Simulation summary

Within vdW-DF-cx, Cd3SSe2 (space group P31m) is found to have a volume of the conventional unit cell of 330.9 Å³, a number of formula units Z of 2 and a volume per atom of 27.58 Å³.

Within r2SCAN, PdNiPt8La2 (space group P-6m2) is found to have a volume of the conventional unit cell of 218.3 Å³ and a number of atoms in the cell of 12.

Within MACE-MPA-0 (machine-learned potential), Ti2ScYO6 (space group P-3m1) is found to have a volume of the conventional unit cell (Z = 1) of 123.0 Å³ and a volume per atom of 12.29 Å³.

Zn4PdSc5 (space group P4/mmm) was studied in r2SCAN, where its volume of the conventional unit cell equals 183.5 Å³ and its number of formula units Z equals 1.

CsSiBr3 (space group R3m) was studied in r2SCAN+rVV10, where its volume of the conventional unit cell (hexagonal axes) equals 515.7 Å³ and its number of atoms in the cell equals 15.

Pb2Sr2Ge2Sb3As (space group Cm) was studied in r2SCAN, where its volume of the conventional unit cell equals 615.7 Å³ and its number of formula units Z equals 2.

Within PBEsol, InAl4NAs4 (space group R3m) is found to have a volume of the conventional unit cell (hexagonal axes, Z = 3) of 634.2 Å³.

hawleyite (cadmium monosulfide) was studied in optB88-vdW, where its volume of the conventional unit cell (Z = 4) equals 208.5 Å³ and its volume per atom equals 26.06 Å³.

Cd3Hg3S5Se (space group Cm) was studied in Stillinger-Weber (force field), where its volume of the conventional unit cell equals 610.8 Å³ and its number of atoms in the cell equals 24.

HgLu2O4 (space group C2/m) was studied in r2SCAN, where its volume of the conventional unit cell (Z = 4) equals 393.1 Å³.

Within r2SCAN+rVV10, CdI2-type hafnium(IV) selenide is found to have a volume of the conventional unit cell of 75.59 Å³, a number of formula units Z of 1 and a volume per atom of 25.20 Å³.

NbZrCSi (space group R3m) was studied in PET-OMat-S (machine-learned potential), where its volume of the conventional unit cell (hexagonal axes) equals 183.6 Å³ and its number of atoms in the cell equals 12.

ScLi2AsS4 (space group C2/m) was studied in PBE, where its volume of the conventional unit cell equals 289.3 Å³ and its number of atoms in the cell equals 16.

Within PBE+D3, MgHgS2 (space group R3m) is found to have a volume of the conventional unit cell (hexagonal axes) of 292.6 Å³ and a number of atoms in the cell of 12.

Pb3Hf5O (space group P63/mcm) was studied in PBEsol, where its volume of the conventional unit cell equals 349.4 Å³ and its number of formula units Z equals 2.

Within PET-OMat-S (machine-learned potential), cubic calcium titanium trioxide (space group Pm-3m) is found to have a volume of the conventional unit cell (Z = 1) of 58.78 Å³.

Within PET-OMAD-S (machine-learned potential), HgCd3Se4 (space group P3m1) is found to have a volume of the conventional unit cell of 226.5 Å³ and a number of atoms in the cell of 8.

Within r2SCAN+U, Ti3Al2O5 (space group Pmma) is found to have a volume of the conventional unit cell of 210.8 Å³ and a number of atoms in the cell of 20.

Within r2SCAN, lithium borofluoride (space group C2221) is found to have a volume of the conventional unit cell of 309.4 Å³, a number of formula units Z of 4 and a volume per atom of 12.89 Å³.

PbPTe3 (space group R-3) was studied in LDA, where its volume of the conventional unit cell (hexagonal axes) equals 926.1 Å³, its number of atoms in the cell equals 30 and its volume per atom equals 30.87 Å³.

BaCu2Se2 (space group Fddd) was studied in r2SCAN, where its volume of the conventional unit cell (Z = 8) equals 908.8 Å³ and its volume per atom equals 22.72 Å³.

In5P4Sb (space group R3m) was studied in PET-OMat-S (machine-learned potential), where its volume of the conventional unit cell (hexagonal axes, 30 atoms) equals 848.2 Å³ and its volume per atom equals 28.27 Å³.

Ga2CoMgBa (space group P4/mmm) was studied in MACE-MPA-0 (machine-learned potential), where its volume of the conventional unit cell (Z = 1) equals 112.5 Å³ and its volume per atom equals 22.49 Å³.

HgZr4Hf (space group P4/mmm) was studied in r2SCAN, where its volume of the conventional unit cell equals 135.2 Å³, its number of atoms in the cell equals 6 and its volume per atom equals 22.53 Å³.